Na$_3$Mn(CO$_3$)(PO$_4$) [P2$_1$/m, #11] was studied in r²SCAN+U, where its net magnetization equals 0.00 μB per atom.
Ba$_2$CaMg [P4mm, #99] was studied in r2SCAN, where its net magnetization equals 0.07 μB per atom.
SrAgGe2 [Pnma] was studied in r2SCAN, where its net magnetization equals 0.00 μB per atom.
Within r2SCAN, Cr3Si-type V$_3$Ge (remark: the magnetic order is undecided) is found to have a net magnetization of 0.12 μB per atom.